Simulation summary

[DFT-r2SCAN] LaMg2Pd (Cmcm, no. 63): unit cell volume = 380.6 Å³, number of atoms in the cell = 16, volume per atom = 23.79 Å³
[r²SCAN+rVV10] As (P-3m1, no. 164): volume of the unit cell = 50.50 Å³, number of atoms in the cell = 2